Crystal	Space group	Case	Method	Remark	Result
Hf2ZrGe2	P4/mbm	-	SG4	-	energy of formation -0.85 eV per atom
sodium zinc tin sulfide (Na2ZnSn2S6)	#43	calculated at 300 K	r²SCAN+rVV10	-	lattice thermal conductivity 0.58 W/(m K); isotopically pure lattice thermal conductivity 0.59 W/(m K); lattice thermal conductivity in 100 nm grains 0.52 W/(m K); lattice thermal diffusivity 0.39 mm²/s; isochoric heat capacity 1.51 MJ/(m³ K); heat capacity weighted anharmonic linewidth percent of frequency 5.9
BaAu2Sn2 intermetallic	#129	-	r2SCAN meta-GGA	-	highest mode slope 6.2 cm-1/GPa; highest mode Gruneisen parameter 2.70; least Gruneisen parameter of modes from 50 cm-1 2.0; bulk modulus 64 GPa
iridium tin sulfide (IrSnS4)	#10	-	rVV10	without LO-TO splitting	top optical phonon 336 cm⁻¹
lutetium nickel silicide (LuNi2Si2)	#139	+2% [100] uniaxial strain	r2SCAN meta-GGA	-	density of states within about 0.2 eV of the Fermi level 0.557 states/eV per atom; energy relative to the unstrained cell 3.360 meV/atom; uniaxial stress, positive in tension 3.946 GPa
yttrium iron ruthenium germanide (YFeRuGe2)	#119	-	r2SCAN meta-GGA	-	mean Bader basin volume (Y) 15.4 Å³; mean Bader basin volume (Fe) 12.9 Å³; mean Bader basin volume (Ru) 19.4 Å³; mean Bader basin volume (Ge) 18.8 Å³
SrPdAgZn intermetallic	#160	-	r2SCAN meta-GGA	-	permittivity at 633 nm (ε1) -8.0; permittivity at 633 nm (ε2) 4.5
indium telluride (In7Te10)	#155	(0001)-plane biaxial strain: +1.5%, cell clamped out of plane	r2SCAN meta-GGA	-	energy relative to the unstrained cell 1.511 meV/atom; mean in-plane stress, positive in tension 0.438 GPa
Bi2S2Se	#71	-	r2SCAN meta-GGA	-	hole mass (harmonic mean over directions) 0.257 m_e
Ge2Se5Sr2	#14	iodine substitutional on selenium, 4e (0.32, 0.51, 0.29), under optimal growth conditions for forming this defect	r²SCAN+rVV10 with HSE06 band edges	further charges may be stable	formation energy with Fermi level at valence band top (charge +1) -0.44 eV; formation energy with Fermi level at valence band top (charge -1) 3.53 eV
CaO6Si2V	#15	calculated at 600 K	r²SCAN+U	-	lattice thermal conductivity 4.3 W/(m K); isotopically pure lattice thermal conductivity 4.3 W/(m K); lattice thermal conductivity in 100 nm grains 3.6 W/(m K); lattice thermal diffusivity 1.3 mm²/s; isochoric heat capacity 3.21 MJ/(m³ K); heat capacity weighted anharmonic linewidth percent of frequency 2.7
AuC2N3	#63	-	G0W0+BSE	-	refractive index at 589 nm with excitons 2.441
ordered Sc2AgGa0.5Al0.5	#166	-	r2SCAN meta-GGA	-	shear modulus 41.9 GPa; Young's modulus 108 GPa; Poisson ratio 0.29; density 5.19 g/cm³; hydrostatic bulk modulus 87.0 GPa; universal anisotropy index 0.75
MnRu5 intermetallic	#189	-	r2SCAN meta-GGA	-	nearest neighbours (Mn–Ru) 2.64 Å; nearest neighbours (Ru–Ru) 2.64 Å
Cu2HgGeS2Se2	C2	-	PET-OMat-S+D3(BJ) (machine-learned potential)	-	shear modulus (Hill average) 22.88 GPa; Young's modulus (Hill average) 61.73 GPa; Poisson's ratio (Hill average) 0.349; longitudinal speed of sound in a polycrystal 4.022 km/s; transverse speed of sound in a polycrystal 1.938 km/s; elastic Debye temperature 234.3 K
Cu2GeNiO4	#42	-	r²SCAN+U	-	resistivity times mean free path along worst axis 233 ×10⁻¹⁶ Ω m²; spin polarisation of current 19 %
LiScO2	I41/amd	Li on Sc's site	r²SCAN with HSE06 band edges	-	emission width at 300 K (electron capture at charge -1) 0.75 eV
Fe3NiPd12 intermetallic	#123	-	r2SCAN meta-GGA	-	states at the Fermi level per eV per atom of its element (Fe 3d) 0.42; states at the Fermi level per eV per atom of its element (Ni 3d) 1.30; states at the Fermi level per eV per atom of its element (Pd 4d) 0.57
Nd2Ru2GeSi	P4mm	at 4 GPa	r2SCAN meta-GGA	doubtful: the cell isn't fully relaxed	density of states within about 0.2 eV of the Fermi level 1.048 states/eV per atom; spin polarisation near the Fermi level 47.39 %; largest spin moment on one atom 3.003 μB
SrSn3Br8	R-3m	-	r²SCAN+rVV10	-	hole mass (in the ab plane) 1.1 m_e; hole mass (along c) 1.6 m_e
Ga7N2P5	#119	uniaxial ε_[001] = +2.25%, ε⊥ = 0	DFT (PBEsol)	doubtful: the gap is so narrow that the bands may be inverted	mean electron mass 0.06 electron masses
RbKAgBi intermetallic	#38	-	HSE06 hybrid DFT	-	calculated band gap 1.31 eV
B2BeNa2O5	#4	-	HSE06 hybrid DFT	-	calculated band gap 5.29 eV
manganese ruthenium nitride (Mn3RuN)	#47	-	r2SCAN meta-GGA	-	elastic constant (C44) 108 GPa; elastic constant (C55) 72.7 GPa; elastic constant (C66) 116 GPa
sodium silver cerium chloride (NaAg2CeCl8)	#10	-	r²SCAN+rVV10	-	electrons per atom (filled shells, Ag 4d) 9.7; band centre from the valence band top (filled shells, Ag 4d) -2.64 eV; electrons per atom (filled shells, Ce 5d) 1.9; electrons per atom (filled shells, Ce 4f) 1.0; band centre from the valence band top (filled shells, Ce 4f) -1.77 eV; electrons per atom (filled shells, Cl 3p) 5.4
lead cadmium tin telluride (Pb2CdSnTe4)	#160	-1% [0001] uniaxial strain	r2SCAN meta-GGA	-	lowest optical phonon at the zone centre (negative if imaginary) 30.83 cm⁻¹
PuRbS4Si	#2	-	r²SCAN+rVV10	-	energy above hull 0.0 meV/atom; cohesive energy 4.65 eV/atom; density 4.48 g/cm³; formation energy with spin-orbit coupling -1.541 eV/atom
barium hafnium fluoride (BaHfF6)	#67	aluminum substitutional on hafnium	r²SCAN with HSE06 band edges	further charges may be stable	zero phonon line (electron capture at charge 0) 6.17 eV; relaxation energy (electron capture at charge 0) 2.95 eV; mean phonon energy (electron capture at charge 0) 26 meV; lower bound on the Huang Rhys factor (electron capture at charge 0) 111.8; classical barrier to nonradiative capture (electron capture at charge 0) 0.88 eV; emission peak if radiative (electron capture at charge 0) 3.23 eV
CrN6H18I7	C2/m	-	r²SCAN+U+rVV10	-	energy above hull 18 meV/atom; density 3.48 g/cm³; formation energy with spin-orbit coupling -0.470 eV/atom
Pd3In2Bi2 intermetallic	#166	-	r²SCAN+rVV10	-	band centre from the Fermi level (filled shells, Bi 6s) -10.64 eV; electrons per atom (filled shells, Bi 6p) 3.0; band centre from the Fermi level (filled shells, Bi 6p) -2.95 eV
film of MoS2(0001) (P63/mmc) on Ga2O3(0001) (R-3c)	-	-	r²SCAN+rVV10	-	work of separation 0.44 J/m²; shortest distance across 2.68 Å; interface dipole -0.59 eV
HfAg2 intermetallic	#191	-	HSE06 hybrid DFT	-	density of states within about 0.2 eV of the Fermi level 0.527 states/eV per atom; mean Fermi velocity 5.834 10⁵ m/s; shear modulus (Hill average) 43.21 GPa; Young's modulus (Hill average) 114.8 GPa; elastic constant C11 196.2 GPa; elastic constant C12 93.11 GPa